Compound  Space group  Theory  Result
magnesium lead tin selenide MgPb₂SnSe₄  C2/m, #12  PET-OMat-S (machine-learned potential)  G_Hill 23.12 GPa; modulus of elasticity (Hill average) 59.89 GPa; Poisson's ratio (Voigt–Reuss–Hill average) 0.295; polycrystalline longitudinal elastic wave velocity vl 3.457 km/s; polycrystalline transverse sound velocity 1.863 km/s; Debye temperature ΘD from the average sound velocity 205.8 K
Na2AgTlBr3Cl3  P1  PBEsol  G_Hill 5.25 GPa; modulus of elasticity (Hill average) 14.76 GPa; maximum zone-centre vibrational frequency of the computational cell 198.4 cm⁻¹; mixing energy relative to Na₂AgTlCl₆ and Na₂AgTlBr₆ in the R3 structure 4.593 meV per atom; Poisson's ratio (Voigt–Reuss–Hill average) 0.406; polycrystalline longitudinal elastic wave velocity vl 2.760 km/s